First-principles data

r²SCAN+U gives CuMnWO₆ (copper manganese tungsten oxide) (P4₂nm) a net moment of 0.00 μB/atom. r²SCAN+U predicts that Rb2UCl5F (Cm) has a net moment of 0.22 μB/atom. DFT-r2SCAN predicts that Cr₅N₆ (chromium nitride) (P6₃/mcm) has a net moment of 0.00 μB/atom. r²SCAN+rVV10 predicts that Ba₂La₂Zn₁₃ intermetallic (R-3m) has a net moment of 0.00 μB/atom.